trigonal Pd$_{2}$HfBaSb$_{2}$ (No. 164) by r²SCAN -> conventional cell volume 148.2 Å³, number of atoms in the cell 6
SrRhSi3 (I4mm) by GGA-PBEsol -> conventional cell volume (10 atoms) 177.4 Å³, volume per atom 17.74 Å³
tetragonal Al$_{2}$BaTe$_{4}$ (No. 125) by r2SCAN+rVV10 -> conventional cell volume 490.6 Å³, number of atoms in the cell 14, volume per atom 35.04 Å³
monoclinic GeSi$_{2}$O$_{6}$ (No. 5) by r²SCAN -> conventional cell volume 233.1 Å³, number of formula units Z 2
cubic LiKO (No. 216) by HSE -> conventional cell volume (Z = 4) 194.9 Å³
tetragonal Cu$_{2}$La$_{2}$BaO$_{7}$ (No. 139) by r²SCAN -> conventional cell volume (24 atoms) 311.0 Å³
tetragonal AgMgP (No. 129) by GGA-PBEsol -> conventional cell volume (6 atoms) 103.6 Å³, volume per atom 17.27 Å³
monoclinic In$_{2}$CdMg$_{2}$SiO$_{8}$ (No. 8) by GGA-PBE -> conventional cell volume (Z = 2) 347.0 Å³
tetragonal AuPtNb$_{2}$ (No. 123) by DFT-LDA -> conventional cell volume (Z = 1) 64.87 Å³, volume per atom 16.22 Å³
tetragonal Al$_{2}$AsP (No. 115) by GGA-PBEsol -> conventional cell volume (4 atoms) 86.81 Å³, volume per atom 21.70 Å³
LaCoGeN (P4/nmm) by GGA-PBEsol -> conventional cell volume 124.1 Å³, number of atoms in the cell 8
trigonal In$_{4}$NAs$_{3}$ (No. 156) by r²SCAN -> conventional cell volume 200.3 Å³, number of atoms in the cell 8, volume per atom 25.04 Å³
tetragonal ZnCdSe$_{2}$ (No. 115) by GGA-PBEsol -> conventional cell volume (4 atoms) 100.7 Å³, volume per atom 25.19 Å³
hexagonal W$_{2}$TaN$_{3}$ (No. 189) by AM05 -> conventional cell volume 61.01 Å³, number of formula units Z 1, volume per atom 10.17 Å³
TiMoAl4 (Imma) by GGA-PBEsol -> conventional cell volume 364.4 Å³, number of atoms in the cell 24
IrCo3Si8 (Cmmm) by r²SCAN -> conventional cell volume (24 atoms) 316.0 Å³